Computed values

AlZn2Rh4Hf in P4/mmm was studied in r2SCAN meta-GGA (remark: metallic, and in good metals electrons carry most of the heat), where its electronic contribution to the thermal conductivity at 300 K (Wiedemann–Franz law) equals 95 W/mK, its Pugh's ratio B/G equals 2.17, its longitudinal wave speed cL equals 5.47 km/s, its transverse sound velocity equals 2.92 km/s, its vm equals 3.26 km/s, its TD equals 402 K and its minimum lattice contribution to the thermal conductivity equals 1.1 W/mK.
NbGeSb in P4/nmm was studied in r2SCAN meta-GGA (remark: metallic, and in good metals electrons carry most of the heat), where its electronic contribution to the thermal conductivity at 300 K (Wiedemann–Franz law) equals 20 W/mK, its Pugh's ratio B/G equals 1.43, its longitudinal wave speed cL equals 5.53 km/s, its transverse sound velocity equals 3.33 km/s, its vm equals 3.68 km/s, its TD equals 410 K and its minimum lattice contribution to the thermal conductivity equals 0.95 W/mK.
YAlC in Cmcm was studied in r2SCAN+rVV10 (remark: metallic, and in good metals electrons carry most of the heat), where its r²SCAN Wiedemann-Franz electronic thermal conductivity κel at 300 K equals 33 W/mK, its Pugh's ratio B/G equals 1.42, its longitudinal wave speed cL equals 6.97 km/s, its transverse sound velocity equals 4.20 km/s, its vm equals 4.65 km/s, its TD equals 546 K and its minimum lattice contribution to the thermal conductivity equals 1.3 W/mK.
ZrY3N4 in Cmmm was studied in r2SCAN meta-GGA (remark: metallic, and in good metals electrons carry most of the heat), where its electronic contribution to the thermal conductivity at 300 K (Wiedemann–Franz law) equals 44 W/mK, its Pugh's ratio B/G equals 1.34, its longitudinal wave speed cL equals 7.87 km/s, its transverse sound velocity equals 4.81 km/s, its vm equals 5.31 km/s, its TD equals 658 K and its minimum lattice contribution to the thermal conductivity equals 1.7 W/mK.